Computed values

Formula; Space group; Method; Result
2H-barium nickel trioxide; -; PET-OMat-S (machine-learned potential); "unit cell volume 136.2 Å³; number of formula units Z 2"
AsP3S6; P2_1/m, #11; HSE06+D3; cell volume (Z = 2) 484.6 Å³
Cs3Ca2F7; I4/mmm, #139; DFT (r2SCAN); "unit-cell volume 484.6 Å³; number of atoms in the cell 24"
MoCl3 (molybdenum(III) chloride); Pm-3m, #221; DFT (LDA); unit-cell volume (4 atoms) 102.0 Å³